Calculated properties

formula, space group, case, method, remark, magnetic moment [Bohr magnetons per atom]
Ag2ZnSiS4, Pc, -, hybrid DFT (HSE06), -, 0.0
PdZr2Te4, C2/m, -, DFT (r2SCAN), -, 0.0
CaY₂Se₂S₂, P2/m, -, DFT (r2SCAN), -, 0.0
Ag2PbGeS4, Ama2, -, DFT (r2SCAN), -, 0.0
Na₅C₄S₂, Cmcm, -, DFT (r2SCAN), -, 0.0
NiS2O7, P21/c, -, r2SCAN+U, -, 0.0
CaFe₂AsP, I4mm, -, DFT (r2SCAN), -, 0.0
Lu₂CuO₄, I4/mmm, -, hybrid DFT (HSE06), -, 0.0
NiMn₂V₃(PO₄)₆, R3, -, r2SCAN+U, -, 0.1
Co4IrS8, C2/m, -, DFT (r2SCAN), -, 0.0
Na₃SnBi₂, Cmcm, -, DFT (r2SCAN), -, 0.0
V₄ZnSi₃, R3, -, DFT (r2SCAN), -, 0.0
LiY₂GaO, P4/mmm, -, DFT (r2SCAN), -, 0.0
Al3B, P-3, -, DFT (r2SCAN), -, 0.0
TbGeO₃Cl, C2/m, -, DFT (r2SCAN), 4f moments left out, 0.0
YScNb₂Ge₂, P4mm, -, DFT (r2SCAN), -, 0.2
Au₂ThF₈, P1̄, -, r2SCAN+rVV10, -, 0.0
Co₄Fe₂AlGa, P4/mmm, superlattice period 1 + 1, HISS, -, 1.4
MnRuRh₆, P4/mmm, -, DFT (r2SCAN), -, 0.0
Ni6GaSe2, I4mm, -, DFT (r2SCAN), -, 0.0
Mn₃Fe₄V₆O₂₄, P1̄, -, r2SCAN+U, -, 0.0
Fe₂IrB, Cmcm, -, DFT (r2SCAN), -, 1.4
ZrS, P4/nmm, -, r2SCAN+rVV10, -, 0.0
Cu3SeS2, R-3m, -, DFT (r2SCAN), -, 0.0
Ni4CuIn, F-43m, -, DFT (r2SCAN), -, 0.2
FrMnAtO₆, P312, -, r2SCAN+U, -, 0.0
CaCuGe₃, Cmmm, -, DFT (r2SCAN), -, 0.0
Pb₃CdS₄, R3̄m, -, r2SCAN+rVV10, -, 0.0
(110) PuRu surface, Pm3̄m, slab thickness = 4.7 Å, PBEsol+SOC, doubtful, 2.0
ErCoC, P4₂/mmc, -, DFT (PBEsol), 4f moments left out; the magnetic order is undecided, 0.1
Ca₅Cu₆O₁₂, P2/c, -, DFT (r2SCAN), -, 0.0
LiYbPb, P6̄m2, -, DFT (r2SCAN), -, 0.0